DFT results

When orthorhombic AlIn₃O₄ [No. 38] is calculated with PBEsol, the polycrystalline shear modulus in the Voigt-Reuss-Hill approximation is 25.47 GPa, the Hill Young's modulus E_H is 70.19 GPa, the ω_max(Γ) of the simulation cell is 634.2 cm-1, the InO–AlO mixing energy (I4/mmm endmembers as reference) is -19.44 meV atom⁻¹, the Hill-averaged Poisson ratio is 0.378 and the longitudinal sound speed in the polycrystalline material is 4.902 km s⁻¹.

We ran HSE06 on chalcopyrite zinc silicon diphosphide and found that its calculated min. direct gap is 2.019 eV. Experiment gives it a smallest direct gap of 2.98 eV (chalcopyrite, A transition, pseudodirect material).

We ran HSE06 on hexagonal C₂N₂TiV₃ [No. 187] and found that its calculated E_g is 0.00 eV.

When tetragonal NTaZr [No. 129] is calculated with r2SCAN, the calculated band-gap energy (incl. SOC) is 0.00 eV.

When tetragonal B₂GaRu₅V₂ [No. 127] is calculated with r2SCAN, the per-atom electron population of the occupied Ga(4p) states is 2.2, the occupied Ga 4p band center relative to the Fermi level is -3.69 eV, the per-atom electron population of the occupied B(2p) states is 2.4 and the occupied B 2p band center relative to the Fermi level is -4.55 eV.

We ran r2SCAN+rVV10 on triclinic GaKS₄Sn [No. 2] and found that its distance to the convex hull is 31 meV atom⁻¹, its atomisation energy per atom is 3.73 eV atom⁻¹, its ρ is 3.13 g/cm3 and its E_form (SOC) is -0.906 eV atom⁻¹. In experiments on GaKS4Sn (cubic, Pa-3), the density is 3.19 g/cm³ (single crystal, calculated from X-ray cell).

We ran HSE06 + SOC on negative charge carriers (e⁻) in rhombohedral As₂Ru₃Ti₂ [No. 160] and found that its maximum power factor per unit relaxation time (PF/τ) for Seebeck magnitudes ≥ 100 μV/K at 300 K is 16 ×10¹⁰ W/(m K² s).

We ran r2SCAN+rVV10 on triclinic EuIn₁₄Se₁₆SiTe₈ [No. 1] and found that its ρ is 5.06 g/cm3 and its atomisation energy per atom is 3.30 eV atom⁻¹.

We ran r2SCAN+rVV10 on Pn-3m Cu2O(111) on P-3m1 Ba5Nb4O15(0001) and found that its work of separation W_sep is 0.99 J m-2, its minimum distance across the interface d_min is 1.91 Å and its interface dipole barrier is 2.48 eV.

When orthorhombic In₆Mg₅Y [No. 71] is calculated with r2SCAN (remark: metallic, and in good metals electrons carry most of the heat), the ratio of bulk modulus to shear modulus is 2.27, the longitudinal wave velocity is 3.86 km s⁻¹, the transverse sound velocity is 2.03 km s⁻¹, the Debye velocity is 2.27 km s⁻¹, the Debye temperature θ_D is 237 K and the minimum phonon thermal conductivity is 0.54 W m⁻¹ K⁻¹.

When BaMnAsF [P4/nmm] (at 600 K) is calculated with r2SCAN, the 50% quantile of the κ_L-weighted phonon frequency distribution for a 100 nm grain size is 61 cm-1 and the 90% quantile of the κ_L-weighted phonon frequency distribution for a 100 nm grain size is 146 cm-1.

When shandite-type In₂Ni₃S₂ is calculated with r2SCAN, the real permittivity ε′ at 633 nm is 5.2 and the ε″(633 nm) is 12.

When a dilute Ir dopant in hcp rhenium [No. 194] is calculated with r2SCAN (remark: it replaces Re), the E_sol relative to the pure solute element is -0.90 eV, the ΔH_sol at saturation is 0.05 eV, the solute relaxation volume is -0.8 Å³ per solute atom and the vacancy–solute binding energy at the most strongly binding neighbor site is 0.01 eV.

When tetragonal AgGaGe₂Sr [No. 119] is calculated with r2SCAN, the bulk resistivity times mean free path along the axis where the product is largest is 36.2 ×10⁻¹⁶ Ω m².

We ran r2SCAN on trigonal B₂BaBe₂CaF₂O₆ [No. 165] and found that its per-atom electron population of the occupied F(2p) states is 5.7 and its centroid of the occupied F 2p PDOS (E_VBM = 0) is -3.15 eV.

When rhombohedral CrTi₂V₃ [No. 166] is calculated with r2SCAN, the ⟨V_Bader⟩(Ti) is 11.9 Å3, the ⟨V_Bader⟩(V) is 15.6 Å3 and the ⟨V_Bader⟩(Cr) is 17.8 Å3.

We ran HSE06 on Ac3Mg2TaO9 [P-3m1] and found that its calculated E_g is 4.87 eV.

When Hf2PtZn [P4/mmm] is calculated with r2SCAN, the real permittivity ε′ at 633 nm is -3.5 and the ε″(633 nm) is 22.

We ran HSE06 + SOC on tetragonal Ga₂SnTe [No. 122] and found that its undoped thermopower S at 300 K with relaxation time inversely proportional to the DOS is -919 μV K⁻¹, its undoped thermopower S at 600 K with relaxation time inversely proportional to the DOS is -450 μV K⁻¹ and its undoped thermopower S at 900 K with relaxation time inversely proportional to the DOS is -308 μV K⁻¹.

We ran HSE06 on Nd2SnTe [I41/amd] and found that its MFP below which phonons contribute 50% of κ_lat at 300 K (HSE06, BTE) is 51.4 nm, its HSE06-BTE ratio of four-phonon to total scattering for heat-conducting modes at T = 300 K is 13.4 % and its HSE06 gain in phonon thermal conductivity at 300 K on removing isotope scattering is 7.2 %.

When rhombohedral Ir₃O₁₂Rb₂Ti [No. 166] is calculated with HSE06, the calculated minimum direct band gap is 0.64 eV.

When a substitutional F impurity at the O site in monoclinic Bi₂O₁₃P₄ [No. 15] (8f site at (0.11, 0.49, 0.39), most favorable growth conditions for the defect) is calculated with r2SCAN with HSE06 band edges (remark: further charges may be stable), the defect formation enthalpy with the Fermi energy at midgap is 0.36 eV.

We ran r2SCAN on MnPt4CuGa2 [P4/mmm] and found that its DOS at E_F is 0.31 per eV per atom.

We ran r2SCAN on the monoclinic IrO₅Y (001) surface [No. 15] (terminated by half a plane of YO over O) and found that its work function is 5.38 eV.

When Hf3ZrPd2 [P4mm] is calculated with r2SCAN, the elastic shear modulus is 56.2 GPa, the tensile modulus is 149 GPa, the Poisson ratio is 0.32, the ρ is 11.9 g/cm3, the modulus of hydrostatic compression is 139 GPa and the A^U is 0.73.

We ran r2SCAN shifted to the HSE06 gap on monoclinic AgB₂Ba₂O₆ [No. 12] and found that its n_∞ is 2.29, its ε_inf is 5.27, its Δn (long-wavelength limit) is 1.219, its birefringence at 589 nm is 4.302, its photon energy hν at the 1 per micron onset of direct absorption is 2.06 eV and its calculated excess of the optical onset over the energy gap is 0.02 eV.

We ran r2SCAN+U on monoclinic Ce₂Cl₆Rb [No. 15] and found that its formation energy is -2.56 eV atom⁻¹.

When Ca on Hf's site next to Mg on Hf's site in monoclinic HfO2 [P21/c] is calculated with r2SCAN (remark: Ca_Hf–Mg_Hf(-4) may not be converged), the ΔE relative to the closest pair (lowest found, q = -4, d = 4.54 Å) is -0.13 eV.

When tetragonal GeNdSc [No. 139] is calculated with r2SCAN, the averaged Nd self-IFC is 89 N/m, the averaged Sc self-IFC is 85 N/m and the averaged Ge self-IFC is 88 N/m.

We ran PBEsol on the trigonal Co₂HfP₂ (112̄0) surface [No. 164] (12.7 Å thick) and found that its DOS near E_F (about ±0.2 eV) is 0.832 states/eV per atom.

When tetragonal Au₃FeTi₈ [No. 123] is calculated with r2SCAN, the DOS at E_F is 0.47 per eV per atom.

When LaMo6Se8 [R-3] is calculated with r2SCAN, the elastic shear modulus is 34 GPa and the tensile modulus is 89 GPa.